Computed values

[r²SCAN+rVV10] Cs2CdSnI6 (space group Fm-3m): atomic volume = 44.0 Å³/atom
[r²SCAN with HSE06 band edges] Cu2HfTe2Se (space group C2/m), Te_Se, defect formation energy minimized over growth conditions: ΔE_f(q = 0) with the Fermi energy at the VBM = -0.01 eV
[HSE06 hybrid DFT] InSiTe3 (space group P-31m), O_Te: ε(2+/0) − E_v = 0.25 eV, E_c − ε(2+/0) = 0.70 eV
[r²SCAN+U] Rb2KMoF6 (space group Fm-3m): Rb 4p orbital occupancy per atom = 6.0, centre of gravity of the occupied Rb 4p states with respect to the top of the valence band = -10.45 eV, K 3p orbital occupancy per atom = 6.0, centre of gravity of the occupied K 3p states with respect to the top of the valence band = -11.96 eV, Mo 4d orbital occupancy per atom = 3.9, centre of gravity of the occupied Mo 4d states with respect to the top of the valence band = -2.46 eV
[r²SCAN with HSE06 band edges] Zn5TeSe4 (space group I-4m2), F on Te's site, in the growth that favours it most: formation energy with the Fermi level at midgap = 0.88 eV
[r2SCAN meta-GGA] delafossite silver indium oxide (space group R-3m), Rh_In, 1 out of 7: substitution energy = 2.17 eV
[r²SCAN with HSE06 band edges] thoreaulite (SnTa2O6), Sn_i (remark: further charges may be stable): full width at half maximum of the emission band at room temperature for electron capture at charge +3 = 0.42 eV
[r2SCAN meta-GGA] Pt2Te (space group P63/mmc), +4.5% uniaxial strain along [1-100]: length of lattice vector a = 4.027 angstrom, unit cell dimension c = 8.702 angstrom, ρ_calc = 14.52 g/cm^3, mean nearest-neighbour distance = 2.701 angstrom, minimum first-shell distance around Pt = 2.701 angstrom, distance from Pt to its farthest first-shell neighbor = 2.879 angstrom
[HSE06 hybrid DFT] Mg2La3Ga (space group Cmmm) (remark: doubtful: it includes the strain energy of another functional's geometry): ΔH_f = -0.33 eV/atom
[r2SCAN meta-GGA] Sr2InTaO6 (space group P21/c): Sr-projected mean phonon frequency = 131 1/cm, In-projected mean phonon frequency = 189 1/cm, Ta-projected mean phonon frequency = 184 1/cm, O-projected mean phonon frequency = 403 1/cm
[DFT (PBEsol)] Pb3ZrTi2O9 (space group P4/mmm), external pressure of 1.5 GPa: atomic volume = 12.7 Å³/atom
[r2SCAN meta-GGA] SrPt3Sn2 (space group P6/mmm): ρλ along the worst axis = 18.0 ×10⁻¹⁶ Ω m²
[r2SCAN meta-GGA] Fe2IrPt5 (space group Pbam): ΔH_f = -0.26 eV/atom
[HSE06 hybrid DFT] Ti2Ni3 (space group I4/mmm): calculated band-gap energy = 0.00 eV
[r²SCAN+rVV10] Rb2SnTe5 (space group I4/mcm), (100) facet, terminated by 2 Te over Rb2SnTe: directionally averaged tensile surface stress = 0.2 N/m
[r2SCAN meta-GGA] RhIn3 (space group P42/mnm): percentage change in lattice constant a for a volume change of 1% = 0.27, Δc/c_0 in percent at a ΔV/V_0 of 1% = 0.46
[r²SCAN+rVV10] Pmc21 ScAlN2(010) [wurtzite (10-10)] on Pm-3m SrTiO3(110), fit 2: work of separation = 1.79 J m⁻², minimum interfacial distance = 1.93 angstrom, interface dipole = -1.51 eV
[r2SCAN meta-GGA] YScAl4 (space group F-43m): R at λ = 450 nm = 55 %, R at λ = 550 nm = 63 %, R at λ = 633 nm = 63 %, R at λ = 650 nm = 62 %
[r²SCAN+rVV10] Bi2TeS5 (space group Cmcm): ΔH_f = -0.16 eV/atom
[r2SCAN meta-GGA] MgGaAlSeS2Te (space group P1), +0.8% biaxial strain parallel to (001): frequency of the lowest Γ-point optical mode (negative values denote imaginary frequencies) = 75.12 1/cm, ⟨ε_∞⟩ = 5.354, zero-frequency electronic refractive index (directional average) = 2.314
[r²SCAN+rVV10] CrGeOS (space group Imm2): magnitude of e²qQ/h at the Ge site = 19.7 MHz, maximum germanium nuclear quadrupole resonance (NQR) frequency = 3.17 MHz, electric field gradient V_zz at O = -8.08 ×10²¹ V/m², asymmetry parameter η of the O EFG tensor = 0.43, magnitude of e²qQ/h at the O site = 5.00 MHz, maximum oxygen nuclear quadrupole resonance (NQR) frequency = 1.45 MHz
[r2SCAN meta-GGA] Y2Ti4Cu3N3 (space group C2/c): Drude plasma frequency = 2.75 eV, rms Fermi velocity ⟨v_F²⟩^(1/2) = 2.42 ×10⁵ m/s, product of resistivity and mean free path = 17.3 ×10⁻¹⁶ Ω m², smallest intraband plasma frequency = 1.68 eV, maximum plasma energy ħω_p = 3.25 eV, ρ × λ (best axis) = 12.7 ×10⁻¹⁶ Ω m²
[r2SCAN meta-GGA] MnNi9Ge2 (space group P4/mmm): Ge 4p orbital occupancy per atom = 3.1, E_F-referenced center of mass of the occupied Ge 4p partial DOS = -4.97 eV
[r2SCAN meta-GGA] Rh4Sn3Si (space group Pm): average interband dielectric loss factor ε″ over the 800–2500 nm band = 19